Computed values

YbNi₃(101̄1) slab [R3̄m], terminated by a half layer of Yb over Ni / r2SCAN meta-GGA / surface energy γ 1.76 J m⁻²
tetragonal pentatungsten trisilicide (110)/trigonal hafnium diselenide (0001) junction / r²SCAN+rVV10 / shortest distance across the interface 2.60 angstrom / interface dipole -0.331 eV
Sn3NO4F3 [R3] / HSE06 hybrid DFT / density 4.003 g/cm^3 / mean nearest-neighbor separation 1.767 angstrom / unit-cell parameter a 11.52 angstrom / unit cell dimension c 5.315 angstrom / avg. NN distance at the N site (4 neighbors) 1.577 angstrom
polar orthorhombic hafnia [Pca2₁], scandium-for-hafnium substitution / HSE06 hybrid DFT / (1+/1-) level relative to the valence band maximum 0.96 eV / (1+/1-) level's depth below the conduction band minimum 5.12 eV
CsSi(P2O7)F [P21], Cl on O's site, site 2a at 0.3 0.39 0.41, in the growth that favours it most / r²SCAN with HSE06 band edges (remark: further charges may be stable) / formation energy with the Fermi level at midgap 1.42 eV
KNaSrCaBr₆ [R3] / PBEsol+D3 / atomic volume 32.7 Å³ per atom
chalcopyrite silver aluminium sulfide, free holes / HSE06+SOC / thermoelectric power (TEP) at 600 K with doping of 1e+18 per cubic centimetre 799 μV K⁻¹ / thermoelectric power (TEP) at 600 K with doping of 1e+19 per cubic centimetre 601 μV K⁻¹ / thermoelectric power (TEP) at 600 K with doping of 1e+20 per cubic centimetre 402 μV K⁻¹ / thermoelectric power (TEP) at 600 K with doping of 1e+21 per cubic centimetre 203 μV K⁻¹
ZnAl₃AsTe₄ [P1] / r2SCAN meta-GGA / density 4.635 g/cm^3 / mean nearest-neighbor separation 2.535 angstrom / unit-cell parameter a 7.262 angstrom / unit cell dimension b 7.272 angstrom / unit cell dimension c 11.12 angstrom / avg. NN distance at the Al site (4 neighbors) 2.600 angstrom